DFT results

[r²SCAN] Ba₂CoPdN (space group P4/mmm, no. 123): ρ × λ (worst axis) = 99.9 ×10⁻¹⁶ Ω m²
[r²SCAN] Zr₂NbRu₅Si₂ (space group P4/mbm, no. 127): ρ × λ (worst axis) = 197 ×10⁻¹⁶ Ω m²
[r²SCAN] Y₂MgNi₂ (space group Cmmm, no. 65): ρ × λ (worst axis) = 17.9 ×10⁻¹⁶ Ω m²
[r²SCAN] Ca₃Th₂UN₆ (space group C2/m, no. 12): ρ × λ (worst axis) = 54.2 ×10⁻¹⁶ Ω m²
[r2SCAN+rVV10] SrPdPtBi2 (space group P21/m): ρ × λ (worst axis) = 34.2 ×10⁻¹⁶ Ω m²
[r²SCAN] Mg4NiSn (space group Immm): ρ × λ (worst axis) = 36.0 ×10⁻¹⁶ Ω m²
[r²SCAN] Ag₄Te₂Se (space group C2/m, no. 12): ρ × λ (worst axis) = 175 ×10⁻¹⁶ Ω m²
[r²SCAN] PdSbAs2 (space group C2/m): ρ × λ (worst axis) = 16.4 ×10⁻¹⁶ Ω m²
[r²SCAN] Ba2Am(BO3)2 (space group C2/m): ρ × λ (worst axis) = 699 ×10⁻¹⁶ Ω m², transport spin polarisation = 99 %
[r²SCAN] CaZn₄Al₂ (space group I4/mmm, no. 139): ρ × λ (worst axis) = 10.9 ×10⁻¹⁶ Ω m²
[r²SCAN] PtZn₂Ga₈ (space group C2/m, no. 12): ρ × λ (worst axis) = 20.8 ×10⁻¹⁶ Ω m²
[r²SCAN] V₂NiPt₃ (space group Cmmm, no. 65): ρ × λ (worst axis) = 17.6 ×10⁻¹⁶ Ω m²
[r²SCAN] LiMo6S8 (space group R-3): ρ × λ (worst axis) = 37.5 ×10⁻¹⁶ Ω m²
[r²SCAN] YIrSn (space group P-62m, no. 189): ρ × λ (worst axis) = 25.2 ×10⁻¹⁶ Ω m²
[r²SCAN] Ta₆W₅Cr (space group Immm, no. 71): ρ × λ (worst axis) = 13.7 ×10⁻¹⁶ Ω m²
[r²SCAN] LaNiCuGa₂ (space group P4/nmm, no. 129): ρ × λ (worst axis) = 22.6 ×10⁻¹⁶ Ω m²